Computed values

DFT-r2SCAN predicts that Fe3Zn2 (I4/mmm, #139) has a total spin moment of 0.00 μB per formula unit. DFT-r2SCAN predicts that AgCd (P31m) has a total spin moment of 0.00 μB per formula unit. v2-sregTM gives VFeMnGeN (Fmmm, #69) (remark: another spin order may be lower) a total spin moment of 4.17 μB per formula unit. DFT-PBEsol predicts that Tm2TeS2 (Immm) (remark: 4f moments left out) has a total spin moment of 0.00 μB per formula unit. DFT-r2SCAN predicts that CoNi (P-6m2) has a total spin moment of 2.6 μB per formula unit. DFT-r2SCAN gives Li3O (P4/nmm) a total spin moment of 0.00 μB per formula unit. BLYP gives Cu2NiO2 (P-3m1, #164) (remark: another spin order may be lower) a total spin moment of 0.90 μB per formula unit. LAK gives NaKNiF4 (I4mm, #107) (remark: another spin order may be lower) a total spin moment of 2.00 μB per formula unit.